Formula & Space group & Theory & Result \\
\hline
Ga$_4$Cu$_3$RhCa$_2$ & P$\bar{4}$m2 & r2SCAN & energy above hull 21 meV/atom; cohesive energy 3.71 eV/atom; states at Fermi level 0.39 per eV per atom; unenhanced Sommerfeld coefficient 9.2 mJ/(mol K²); density 6.25 g/cm³ \\
Sn$_3$AsTe$_2$ & I4/mmm & r2SCAN+rVV10 & energy above hull 63 meV/atom; cohesive energy 3.24 eV/atom; states at Fermi level 0.49 per eV per atom; unenhanced Sommerfeld coefficient 6.96 mJ/(mol K²); density 6.59 g/cm³; formation energy with spin-orbit coupling -0.149 eV/atom \\
HgRb$_2$Br & Cmcm & r2SCAN+rVV10 & energy above hull 41 meV/atom; cohesive energy 2.04 eV/atom; states at Fermi level 0.42 per eV per atom; unenhanced Sommerfeld coefficient 3.96 mJ/(mol K²); density 4.47 g/cm³; formation energy with spin-orbit coupling -1.075 eV/atom \\
TaYSi & I4/mmm & r2SCAN & energy above hull 40 meV/atom; cohesive energy 6.22 eV/atom; states at Fermi level 0.57 per eV per atom; unenhanced Sommerfeld coefficient 4.05 mJ/(mol K²); density 7.97 g/cm³; formation energy with spin-orbit coupling -0.641 eV/atom \\
SnIn$_3$Mg$_{12}$ & P4/mmm & r2SCAN & energy above hull 14 meV/atom; cohesive energy 2.05 eV/atom; states at Fermi level 0.38 per eV per atom; unenhanced Sommerfeld coefficient 14.4 mJ/(mol K²); density 3.53 g/cm³; formation energy with spin-orbit coupling -0.120 eV/atom \\
MgCm2IrO6 & P21/c & r2SCAN & energy above hull 3 meV/atom; cohesive energy 5.99 eV/atom; states at Fermi level 0.15 per eV per atom; unenhanced Sommerfeld coefficient 0.42 ×10⁻⁴ k_B/K per atom; density 11.15 g/cm³; net moment 13 μB per formula unit \\
Ni$_9$Fe$_2$Ti & P4/mmm & r2SCAN & energy above hull 22 meV/atom; cohesive energy 4.88 eV/atom; states at Fermi level 0.61 per eV per atom; unenhanced Sommerfeld coefficient 17.3 mJ/(mol K²); density 8.62 g/cm³ \\
GaIn$_4$Co$_2$Zr$_4$ & P2/m & r2SCAN & energy above hull 33 meV/atom; cohesive energy 4.47 eV/atom; states at Fermi level 0.35 per eV per atom; unenhanced Sommerfeld coefficient 9.0 mJ/(mol K²); density 7.76 g/cm³ \\
PtNiYLa & Amm2 & r2SCAN & energy above hull 26 meV/atom; cohesive energy 5.40 eV/atom; states at Fermi level 0.73 per eV per atom; unenhanced Sommerfeld coefficient 6.84 mJ/(mol K²); density 8.85 g/cm³; formation energy with spin-orbit coupling -0.788 eV/atom \\
Cu$_2$Ge & P$\bar{6}$2m & r2SCAN & energy above hull 120 meV/atom; cohesive energy 3.77 eV/atom; states at Fermi level 0.27 per eV per atom; unenhanced Sommerfeld coefficient 1.89 mJ/(mol K²); density 8.41 g/cm³ \\
Sc5CuZn4 & P4/mmm & r2SCAN & energy above hull 1 meV/atom; cohesive energy 3.37 eV/atom; states at Fermi level 0.72 per eV per atom; unenhanced Sommerfeld coefficient 17.0 mJ/(mol K²); density 5.03 g/cm³ \\
FeMn$_3$N & Pm$\bar{3}$m & r2SCAN & energy above hull 50 meV/atom; cohesive energy 4.08 eV/atom; states at Fermi level 0.34 per eV per atom; unenhanced Sommerfeld coefficient 4.00 mJ/(mol K²); density 6.50 g/cm³ \\